{"formula": "RbF", "sg": "Pm-3m", "xc": "r2SCAN+rVV10", "total magnetic moment per formula unit [μB]": 0.00}
{"formula": "orthorhombic Rh₃B", "sg": "#63", "xc": "r2SCAN", "total magnetic moment per formula unit [μB]": 1.2}
{"formula": "rhombohedral SrVF₆", "sg": "#166", "xc": "PBEsol+SOC", "remark": "another spin order may be lower", "total magnetic moment per formula unit [μB]": 1.00}
{"formula": "tetragonal CuNb₂O₆", "sg": "#136", "xc": "r2SCAN", "total magnetic moment per formula unit [μB]": 1.00}
{"formula": "tetragonal Y₄Al₂O", "sg": "#139", "xc": "r2SCAN", "total magnetic moment per formula unit [μB]": 0.00}
{"formula": "rhombohedral BiMn₂SbO₆", "sg": "#146", "xc": "PBEsol", "remark": "another spin order may be lower", "total magnetic moment per formula unit [μB]": 8.0}
{"formula": "LuScTcAu", "sg": "P4/nmm", "xc": "PBEsol", "total magnetic moment per formula unit [μB]": 0.00}
{"formula": "orthorhombic Ba₂Ge₂Se₅", "sg": "#62", "xc": "r2SCANh", "total magnetic moment per formula unit [μB]": 0.00}